Calculated properties

Formula	Symmetry	Theory	Remark	Result
YNi₂B₂	I4/mmm, #139	DFT (r2SCAN)	-	total magnetization 0.68 μB per formula unit
Al₅AsP₄	I4̄, #82	hybrid DFT (HSE06)	-	magnetic moment 0.00 μB per formula unit
BaPtN	Cmcm, #63	DFT (r2SCAN)	the magnetic order is undecided	net magnetic moment 0.22 μB per formula unit
YSbSe₃	Pnma, #62	HSE06+D3	-	total spin moment 0.00 μB per formula unit
Co2Ag3Al3	P4/mmm	DFT (PBEsol)	another spin order may be lower	magnetic moment 0.90 μB/formula unit
KBaTiNbO₆	R3m, #160	DFT (r2SCAN)	-	magnetic moment 0.00 μB/formula unit
CoGaF6	R-3	hybrid DFT (HSE06)	another spin order may be lower	net magnetic moment 4.0 μB per formula unit
AgAlGeS4	Pc	hybrid DFT (HSE06)	-	total magnetic moment per formula unit 0.00 μB